First-principles data

* VW₂GeSi₅ (Fmm2): DFT (PBEsol) unit cell volume 481.3 Å³, number of atoms in the cell 36
* scandium silicide Sc₂Si₃ (Fdd2): DFT (PBEsol) unit cell volume 645.5 Å³, number of formula units Z 8
* Lu-Ni compound LuNi₅ (P6/mmm): DFT (PBEsol) unit cell volume (Z = 1) 76.50 Å³
* HfNi5 (F-43m): r2SCAN+rVV10 unit cell volume (Z = 4) 286.9 Å³
* SiGe2 (Pnnm): r2SCAN+rVV10 unit cell volume 107.6 Å³, number of atoms in the cell 6
* KBiO(SO₄) (I4̄): DFT (r2SCAN) unit cell volume (Z = 8) 1295 Å³
* TaCo2Zn (Fm-3m): DFT (r2SCAN) unit cell volume 205.8 Å³, number of atoms in the cell 16
* NiPo₂ (P3̄m1): r2SCAN+rVV10 unit cell volume 75.69 Å³, number of formula units Z 1
* Ag: MACE-MPA-0 (machine-learned potential) unit cell volume 72.07 Å³, number of atoms in the cell 4
* SrCaCuO₂Br₂ (I4mm): r2SCAN+rVV10 unit cell volume 263.8 Å³, number of formula units Z 2
* cubic Cs₂KMnF₆: r2SCAN+D3 unit cell volume 727.6 Å³, number of formula units Z 4
* Nb3Ru (Immm): r2SCAN+SOC unit cell volume (Z = 2) 134.3 Å³, volume per atom 16.78 Å³
* Co2NiSi6 (P-3m1): GFN1-xTB (tight binding) unit cell volume (9 atoms) 126.0 Å³
* magnesium zinc tin oxide MgZnSnO₄ (P4₁22): hybrid DFT (HSE06) unit cell volume (Z = 4) 321.2 Å³
* tetragonal BaWO₄: hybrid DFT (HSE06) unit cell volume 407.3 Å³, number of formula units Z 4
* α-quartz SiO2 (P3221): DFT (PBE) unit cell volume (Z = 3) 120.3 Å³, volume per atom 13.37 Å³